DFT results

Compound; Symmetry; System; Method; Remark; Result
CsKSnTeSe2; P-1; -; r2SCAN+rVV10; -; "minimum tin–selenium bond distance d_min 2.48 Å; minimum tin–tellurium bond distance d_min 2.81 Å; minimum potassium–selenium bond distance d_min 3.28 Å; minimum cesium–selenium bond distance d_min 3.58 Å"
Cu2Mg3Sr2; C2/m; -; r²SCAN; -; cell volume per atom 25 Å^3/atom
tetragonal LaVO4; I41/amd; Si on V's site; r2SCAN with HSE06 band edges; further charges may be stable; photoluminescence linewidth at 300 K for recombination of a conduction-band electron with the defect in charge state 0 0.69 eV
lutetium niobate (LuNbO4); P2/c; Cl at the O position (Cl_O), 4g site at (0.25, 0.07, 0.59); HSE; further charges may be stable; "(0/+) level relative to the valence band maximum 3.88 eV; (0/+) level's depth below the conduction band minimum 1.09 eV"
TiHfO2S2; P2_1; -; G₀W₀@r2SCAN (with r2SCAN's spin-orbit coupling added); -; "theoretical min. direct gap (G0W0, incl. SOC) 2.86 eV; theoretical minimum direct gap minus fundamental gap from G0W0 with spin-orbit coupling 0.17 eV"
UTm3K3S8; R-3m; -; r2SCAN+rVV10; 4f levels left out; "energy above the convex hull 16 meV per atom; density 4.67 g/cm^3; net magnetisation without the 4f contribution 0.00 μB per formula unit"
Al4NiYSi2; R-3m; -; r²SCAN; -; "density 3.58 g/cm^3; ΔE vs. competing phases -18 meV per atom; crystal binding energy relative to isolated atoms 4.56 eV per atom; density of states at the Fermi level 0.19 per eV per atom"
Ag5LaF8; I-4m2; -; HSE; -; theoretical bandgap 2.7 eV